Simulation summary

compound  space group  functional  result
Ag$_2$Ge  P-1, triclinic  HSEsol  volume of the unit cell 102.5 Å³; number of formula units Z 2
Ga$_3$In$_8$N$_{11}$  Cmc2$_1$, orthorhombic  r²SCAN  volume of the conventional unit cell 1258 Å³; number of formula units Z 4
AlCu$_5$  F-43m, cubic  PBEsol  unit cell volume 297.0 Å³; number of atoms in the cell 24; volume per atom 12.37 Å³
AlRhU  P-62m, hexagonal  PBEsol  unit cell volume 161.2 Å³; number of formula units Z 3